Calculations on Hf2MoSiC4 (P3m1, no. 156) (+2.25% uniaxial strain along [1-100]) with PBEsol+DMFT yield an electronic heat capacity coefficient γ of 5.896 mJ/(mol K²).

Calculations on La2Au3In5 (Cmc21, no. 36) with r²SCAN, harmonic, at constant volume yield a harmonic heat capacity at 298 K by r2SCAN of 245 J/(mol K).